{"compound": "amorphous Si3N4", "system": "V on Si's site, mean over sites", "method": "HSE", "remark": "this method failed its lab check in oxides; a learned potential made the glass; only 2 of 6 sites gave a value", "effective Hubbard U in charge state -1 [eV]": 1.57}